Computed values

BaWO4 (space group Cmcm)
functional: r2SCAN50
remark: doubtful: it includes the strain energy of another functional's geometry
relative energy E_rel (reference: I41/a structure): 108.1 meV/atom